At the r2SCAN meta-GGA level, monoclinic SrMg2Zn2 in #12 shows a spectral extent of optical hyperbolicity of 0.00 eV and a mean interband ε″ (800–2500 nm) of 29.

At the r2SCAN+SOC level, monoclinic beryllium diphosphide (BeP2) in #15 (remark: The undoped crystal's own electrons and holes change the coefficient by 10 μV/K or more up to 10¹⁸ per cm³ at 900 K, and the second set's often at heavier doping and lower temperature too. Those values hang on the gap, and on giving electrons and holes the same relaxation time. r2SCAN usually makes a gap too narrow. HSE06 gives these bands a gap of 1.53 eV) shows an intrinsic carrier concentration n_i at T = 600 K of 3.6e+15 cm⁻³ and an intrinsic carrier concentration n_i at T = 900 K of 2.2e+17 cm⁻³.

At the M11 level, Al2CS in P-4m2 (at 6 GPa) shows a calculated min. direct gap of 7.210 eV.

According to HSE06 hybrid DFT, the (11-1) face of monoclinic SrV(PO4)2 in #12 (O-terminated, with half a plane of Sr and PO beneath, from the bulk band edges) has a surface ionization potential of 8.10 eV.

According to r2SCAN+U, tetragonal CuMg30NiO32 in #123 has an energy above the hull (EAH) of 10 meV per atom and a ρ of 3.81 g/cm3.

According to r2SCAN+rVV10, tetragonal CuGa2AsTe2 in #119 has a ratio of bulk to shear moduli (K/G) of 1.92, a longitudinal sound velocity of 4.28 km/s, a shear sound velocity of 2.37 km/s, a Debye sound velocity v_D of 2.64 km/s, a T_Debye of 268 K and a minimal lattice thermal conductivity (k_min) of 0.58 W m⁻¹ K⁻¹.

According to r2SCAN+U, monoclinic NiTeO4 in #14 has a shear modulus of 93 GPa and a Young's modulus of 235 GPa.

At the r2SCAN+SOC level, cubic In7AlSb8 in #216 (remark: The undoped crystal's own electrons and holes change the coefficient by 10 μV/K or more up to 10¹⁸ per cm³ at 300 K, up to 10¹⁹ at 600 K and up to 10¹⁹ at 900 K, and the second set's often at heavier doping and lower temperature too. Those values, of which some even have their sign reversed, hang on the gap, and on giving electrons and holes the same relaxation time. r2SCAN usually makes a gap too narrow. HSE06 gives these bands a gap of 0.38 eV) shows an intrinsic Seebeck coefficient at 300 K of -174 μV K⁻¹, an intrinsic Seebeck coefficient at 600 K of -103 μV K⁻¹ and an intrinsic Seebeck coefficient at 900 K of -92 μV K⁻¹.

At the r2SCAN meta-GGA level, tetragonal TiGa2 in #141 shows an unscreened free-carrier plasma energy ħω_p of 3.52 eV, a lowest principal unscreened plasma frequency of 2.93 eV, a lowest bulk plasmon energy of 15.41 eV, an α_s (opaque sample) of 44 %, a visible light transmittance of a 10 nm film of 22 % and a spectral extent of optical hyperbolicity of 0.00 eV.

At the r2SCAN with HSE06 band edges level, an O dopant on a P site (O_{P}) in monoclinic cobalt diphosphide (CoP2) in #14 (4e site at (0.34, 0.63, 0.13), most favorable growth conditions for the defect) shows a defect formation energy of the +1 charge state for E_F at the valence band edge of 1.49 eV and a defect formation energy of the 0 charge state for E_F at the valence band edge of 2.02 eV.

At the HSE06+SOC level, SrCa3Ge2 in Pmc21 shows an undoped thermopower at 600 K with ∇T along a of -690 μV K⁻¹, an undoped thermopower at 900 K with ∇T along a of -473 μV K⁻¹, an undoped b-axis Seebeck coefficient at 600 K of -518 μV K⁻¹, an undoped b-axis Seebeck coefficient at 900 K of -436 μV K⁻¹, an intrinsic c-axis thermopower at 600 K of 442 μV K⁻¹ and an intrinsic c-axis thermopower at 900 K of 227 μV K⁻¹.

According to PBEsol+DMFT, VPtTe4 in P-3m1 has a maximum long-time d-shell magnetic moment in the paramagnetic phase of 2.067 μ_B and a maximum equal-time d-shell moment of 2.571 μ_B.

At the r2SCAN meta-GGA level, B2 MnPd in #221 (under biaxial strain of +2.4% in the (001) plane) (remark: not the ground state) shows a net magnetization of 2.27 Bohr magnetons per atom.

According to r2SCAN+rVV10, a random solid solution of Hg0.5Mn0.5Se in #216 has a mean abs. μ_spin in Mn spheres of 4.24 μ_B.

At the r2SCAN meta-GGA level, orthorhombic MnInTiS3 in #63 shows an avg. Bader vol. (Mn) of 11.9 Å³, an avg. Bader vol. (In) of 23.4 Å³, an avg. Bader vol. (Ti) of 9.6 Å³ and an avg. Bader vol. (S) of 23.9 Å³.

At the r2SCAN meta-GGA level, monoclinic Ta3Nb3As3Sb2P in #5 (under 2 GPa pressure) shows a lowest optical phonon frequency at Γ (imaginary shown as negative) of 84.51 1/cm.

At the HSE06+SOC level, p-type carriers in hexagonal KHgSb in #194 shows an absolute Seebeck coefficient S(T = 900 K) at doping level N = 1e+18 cm⁻³ of -118 μV K⁻¹, an absolute Seebeck coefficient S(T = 900 K) at doping level N = 1e+19 cm⁻³ of -12 μV K⁻¹, an absolute Seebeck coefficient S(T = 900 K) at doping level N = 1e+20 cm⁻³ of 220 μV K⁻¹ and an absolute Seebeck coefficient S(T = 900 K) at doping level N = 1e+21 cm⁻³ of 85 μV K⁻¹.

At the r2SCAN+rVV10 level, rhombohedral Y2SiTe in #166 shows a minimum Y–Si interatomic distance of 2.89 Å and a minimum Y–Te interatomic distance of 3.15 Å.

At the mBEEF level, hexagonal Zr2TiMnAl3 in #183 (remark: doubtful) shows a formation energy from the elements of -0.37 eV per atom.

According to r2SCAN+rVV10, triclinic C19H14F3OP in #2 has a principal EFG component V_zz at the P site of -2.14 ×10²¹ V/m², an EFG asymmetry parameter η at the P site of 0.90, a principal EFG component V_zz at the O site of 8.44 ×10²¹ V/m², an EFG asymmetry parameter η at the O site of 0.08, an absolute value of the nuclear quadrupole coupling constant of oxygen of 5.23 MHz and a highest pure quadrupole resonance frequency of oxygen of 1.57 MHz.

At the r2SCAN meta-GGA level, GdCrS3 in Pnma shows a principal EFG component V_zz at the Gd site of -2.00 ×10²¹ V/m², an EFG asymmetry parameter η at the Gd site of 0.21, an absolute value of the nuclear quadrupole coupling constant of gadolinium of 61.3 MHz, a highest pure quadrupole resonance frequency of gadolinium of 30.9 MHz, a principal EFG component V_zz at the Cr site of -2.14 ×10²¹ V/m² and an EFG asymmetry parameter η at the Cr site of 0.67.

According to r2SCAN meta-GGA, Ir2In2B in Immm has a density of states at the Fermi energy of 0.29 per eV per atom.

According to r2SCAN+U, a neutral O-site vacancy (V_{O}) in monoclinic manganese(II) orthophosphate (Mn3(PO4)2) in #14 (lattice site 4e, (x, y, z) = (0.13, 0.71, 0.14), at the O-rich chemical potential) has a net moment change of 0.0 μ_B.

According to r2SCAN+D3(BJ)-ATM, tetragonal Zn2SnSiAs4 in #82 has an atomic volume of 23.0 Å³/atom.

According to r2SCAN meta-GGA, electron self-trapping in rhombohedral Li7TaO6 in #146 has a trapping energy of 0.88 eV, an E_c − E_t of 2.08 eV and a structural distortion energy ΔE_dist of 1.20 eV.

According to r2SCAN+rVV10, orthorhombic AgHg2O2(NO3) in #62 has a principal EFG component V_zz at the Ag site of -12.7 ×10²¹ V/m² and an EFG asymmetry parameter η at the Ag site of 0.55.

According to r2SCAN meta-GGA, Si substituting for Ru in Ru2Al3 in I4/mmm (1 in 10) has a substitution energy E_sub of 2.55 eV.

At the r2SCAN meta-GGA level, Sc6PdP2Se3 in C2/m shows a reflectance dip wavelength of 620 nm and a dip reflectivity R_dip of 27 %.

According to r2SCAN meta-GGA, rhombohedral NaTl2IrO6 in #146 has a magnetisation μ_0M of 0.18 T and a spin polarisation P(E_F) of -90 %.

According to r2SCAN meta-GGA, YAu6Zn6 in P6/mmm has a Fermi-level DOS projected onto Y 4d orbitals (per eV per Y atom) of 0.44, a Fermi-level DOS projected onto Au 5d orbitals (per eV per Au atom) of 0.050 and a Fermi-level DOS projected onto Zn 3d orbitals (per eV per Zn atom) of 0.006.

According to r2SCAN+rVV10, Nd2TeS2 in P-3m1 (at 300 K) has a lattice component of thermal conductivity (κ_l) of 4.0 W m⁻¹ K⁻¹, a lattice thermal conductivity κ_l in the absence of isotopic disorder of 4.1 W m⁻¹ K⁻¹, a phonon thermal conductivity κ_ph in grains of size 100 nm of 2.8 W m⁻¹ K⁻¹, a lattice thermal diffusivity α_L of 3.0 mm²/s, a volumetric heat capacity at constant volume of 1.36 MJ/(m³ K) and a heat-capacity-weighted mean anharmonic linewidth relative to frequency (%) of 1.4.

According to optB86b-vdW, InZn2 in I4/mmm has a DOS near E_F (about ±0.2 eV) of 0.291 states/eV per atom.